First-principles data

Within DFT (r2SCAN), CaPt2Al2 in I4/mmm is found to have an unscreened Drude plasma energy of 6.04 eV, a lowest principal unscreened plasma frequency of 4.89 eV, a lowest plasmon energy of 14.41 eV, a Q_LSP (−ε′/ε″) at 633 nm of 1.2, an αs (opaque sample) of 28 % and a T_vis of a 10 nm film of 36 %.
CdSn3Sr2Zn4 in P-4m2 was studied in DFT (r2SCAN), where its unscreened Drude plasma energy equals 4.20 eV, its lowest principal unscreened plasma frequency equals 1.95 eV, its lowest plasmon energy equals 11.64 eV, its αs (opaque sample) equals 44 %, its T_vis of a 10 nm film equals 18 % and its bandwidth of hyperbolic dispersion equals 0.41 eV.
Within DFT (r2SCAN), In2SrZn2 in I4/mmm is found to have an unscreened Drude plasma energy of 5.86 eV, a lowest principal unscreened plasma frequency of 5.71 eV, a lowest plasmon energy of 11.07 eV, a Q_LSP (−ε′/ε″) at 633 nm of 0.13, an αs (opaque sample) of 37 % and a T_vis of a 10 nm film of 23 %.
InRhTi in P4/mmm was studied in DFT (r2SCAN), where its unscreened Drude plasma energy equals 2.04 eV, its lowest principal unscreened plasma frequency equals 1.82 eV, its lowest plasmon energy equals 13.14 eV, its αs (opaque sample) equals 46 %, its T_vis of a 10 nm film equals 23 % and its bandwidth of hyperbolic dispersion equals 0.00 eV.
DyIrSi in Pnma was studied in DFT (r2SCAN), where its unscreened Drude plasma energy equals 2.77 eV, its lowest principal unscreened plasma frequency equals 2.33 eV, its lowest plasmon energy equals 17.95 eV, its αs (opaque sample) equals 53 %, its T_vis of a 10 nm film equals 32 % and its bandwidth of hyperbolic dispersion equals 0.00 eV.
Within DFT (r2SCAN), AgSnYb in P-6m2 is found to have an unscreened Drude plasma energy of 2.03 eV, a lowest principal unscreened plasma frequency of 1.73 eV, a lowest plasmon energy of 12.90 eV, an αs (opaque sample) of 46 %, a T_vis of a 10 nm film of 19 % and a bandwidth of hyperbolic dispersion of 0.00 eV.
Within DFT (r2SCAN), InLa8Mg2 in C2/m is found to have an unscreened Drude plasma energy of 2.33 eV, a lowest principal unscreened plasma frequency of 2.05 eV, a lowest plasmon energy of 10.35 eV, a Q_LSP (−ε′/ε″) at 633 nm of 0.50, an αs (opaque sample) of 33 % and a T_vis of a 10 nm film of 22 %.
Ag4LaSc3 in P4/mmm was studied in DFT (r2SCAN), where its unscreened Drude plasma energy equals 4.03 eV, its lowest principal unscreened plasma frequency equals 3.55 eV, its lowest plasmon energy equals 11.09 eV, its Q_LSP (−ε′/ε″) at 633 nm equals 0.46, its αs (opaque sample) equals 41 % and its T_vis of a 10 nm film equals 43 %.